Simulation summary

Q: What does DFT-PBE give for cubic perovskite AlLaO3?
A: The relative total energy (I4/mcm phase taken as zero) is 6.43 meV atom⁻¹.

Q: What does DFT-r2SCAN give for KI3Cl2 (Cmcm, No. 63)?
A: The electronic dielectric constant is 3.88.

Task: estimate the DFT-PBEsol result for half-Heusler PtTiGe (F-43m, No. 216) (P = 12 GPa).
Answer: volume 16.2 Å3/atom

Q: What does HSE06 with spin-orbit coupling where it matters give for TlCl (Cmcm, No. 63)?
A: The electron effective mass is 0.36 m₀.
In the lab, TlCl (Pm-3m) shows an electron mass of 0.56 m_e (polaron mass, cyclotron resonance).

Q: What does PET-OMat, quasi-harmonic to first order (on a structure that the potential relaxed and DFT didn't) give for Tl5TmNa2 (P4/mmm, No. 123)?
A: The direction-averaged linear CTE at 300 K (MLIP) is 30.4 ppm/°C, the Grüneisen γ (300 K, ML potential) is 1.82, the linear thermal expansion coefficient along the a axis at 300 K from a machine-learning potential is 4.5 ppm/°C, the linear thermal expansivity parallel to b at T = 300 K (machine-learned force field) is 4.5 ppm/°C and the αc (300 K, MLIP) is 82.1 ppm/°C.

Q: What does PET-OMAD-S (machine-learned potential) give for BaAuAs (P63/mmc)?
A: The Hill shear modulus is 31.08 GPa, the VRH-averaged elastic modulus E is 78.83 GPa, the second-order elastic constant C11 is 120.5 GPa, the second-order elastic constant C12 is 43.30 GPa, the second-order elastic constant C13 is 33.87 GPa and the second-order elastic constant C33 is 69.40 GPa.

Q: What does PET-OMat-S (machine-learned potential) give for Co6WTi (P-6m2, No. 187)?
A: The softest optical mode frequency at q = 0 (negative if unstable) is 116.4 cm^-1.

Q: What does DFT-r2SCAN give for AlHS2 (Pmn21)?
A: The ΔHf is -0.82 eV/atom.

Q: What does PET-MAD-S 1.6 (machine-learned potential) give for Au2PdPt (P2/m, No. 10) (-0.75% [100] uniaxial strain)?
A: The energy relative to the unstrained structure is 0.253 meV atom⁻¹ and the uniaxial tensile stress (negative in compression) is -0.697 GPa.

Q: What does r²SCAN+rVV10 give for CrSI (P42/mmc, No. 131)?
A: The mh* along the heaviest direction is 3.72 m₀, the energy separation to the next band at the valence band maximum is 0.54 eV, the minimum energy separation to the next conduction band for states near the CBM is 0.08 eV and the smallest separation ΔE_min to the next band for near-edge hole states is 0.21 eV.

Task: estimate the DFT-r2SCAN result for BaMg2Au4Si2 (P4/mmm).
Answer: ρ(300 K) for 8 nm × 8 nm wire from r2SCAN 30.9 μΩ·cm

Q: What does r²SCAN+U+rVV10 give for NiY2BaO5 (Immm, No. 71)?
A: The magnetic moment per atom is 0.00 Bohr magnetons per atom.